Simulation summary

## Au2P3 (space group C2/m)
PBEsol results
unit cell volume: 375.1 Å³
number of formula units Z: 4

## ThNa2KF8 (space group I-4m2)
r2SCAN results
unit cell volume (Z = 2): 368.2 Å³

## PbS (space group I4/mmm)
rev-vdW-DF2 results
unit cell volume (4 atoms): 106.0 Å³

## AlB2-type ZrB2
PBE+SOC results
unit cell volume (3 atoms): 30.86 Å³
volume per atom: 10.29 Å³

## Rb2CAs2 (space group C2/m)
PBEsol results
unit cell volume (10 atoms): 340.5 Å³

## SnSr2Br8 (space group C2/m)
PBEsol results
unit cell volume: 721.2 Å³
number of atoms in the cell: 22

## AgHf2 (space group I4/mmm)
r2SCAN results
unit cell volume: 122.1 Å³
number of formula units Z: 2

## PbBa (space group Cmcm)
r²SCAN+rVV10 results
unit cell volume: 326.2 Å³
number of atoms in the cell: 8